Computed values

Compound, Space group, System, Theory, Remark, Result, experiment
Cu₂Al₃, P3̄m1, biaxially strained by +0.8% in the (101̄0) plane, r²SCAN, -, cell length c 5.030 Å; D_calc 4.710 g/cm^3; mean nearest-neighbor separation 2.471 Å; minimum first-shell distance around Cu 2.464 Å; maximum first-shell bond length around copper 2.884 Å; ε⊥ (normal to the (101̄0) plane) -0.542 %, "unstrained Cu2Al3 (τ3, P-3m1): a = 4.106, c = 5.094 Å"
Mg2ScAs2, P-3m1, -1% biaxial strain in the (10-10) plane, r2SCAN+D3(BJ), -, cell length c 6.544 Å; D_calc 4.017 g/cm^3; mean nearest-neighbor separation 2.619 Å; minimum first-shell distance around Mg 2.559 Å; maximum first-shell bond length around magnesium 2.698 Å; ε⊥ (normal to the (101̄0) plane) 0.826 %, -
Li₂CdSiS₄, I4̄2m, -, PBEsol, doubtful, cell length c 10.93 Å, -